| formula | space group | method | result |
|---|---|---|---|
| In2GaAl3P6 | Cm, monoclinic | DFT (PBE) | volume of the conventional unit cell (24 atoms) 541.4 Å³; volume per atom 22.56 Å³ |
| Nb2PdAl3 | P6_3/mmc, hexagonal | r2SCAN+rVV10 | volume of the conventional unit cell 186.0 Å³; number of atoms in the cell 12 |
| Hf10MnSb5 | I422, tetragonal | r2SCAN meta-GGA | volume of the conventional unit cell (Z = 2) 672.6 Å³ |
| InAl2P2Sb | Imm2 | DFT-LDA | volume of the conventional unit cell 285.9 Å³; number of formula units Z 2; volume per atom 23.83 Å³ |
| TiWCN | R3m, rhombohedral | rev-vdW-DF2 | volume of the conventional unit cell (hexagonal axes) 120.7 Å³; number of formula units Z 3 |
| Na2LiAsO4 | P-6m2, hexagonal | SevenNet-l3i5 (machine-learned potential) | volume of the conventional unit cell (Z = 1) 96.66 Å³ |
| ZnGa2GeO6 | P-6m2 | r2SCAN meta-GGA | volume of the conventional unit cell 108.3 Å³; number of formula units Z 1; volume per atom 10.83 Å³ |
| Cr6FeRh5 | Immm, orthorhombic | r2SCAN meta-GGA | volume of the conventional unit cell (Z = 2) 325.4 Å³ |
| zinc silicon diphosphide | P-4m2, tetragonal | r2SCAN meta-GGA | volume of the conventional unit cell 75.40 Å³; number of formula units Z 1 |
| CsCl-type rubidium fluoride | - | r2SCAN meta-GGA | volume of the conventional unit cell (2 atoms) 38.48 Å³; volume per atom 19.24 Å³ |
| PrCu16Zn7AlGe7S32 | Cm, monoclinic | B3LYP | volume of the conventional unit cell (Z = 2) 2582 Å³ |
| InGaAlN3 | Cm, monoclinic | DFT-LDA | volume of the conventional unit cell 143.3 Å³; number of formula units Z 2 |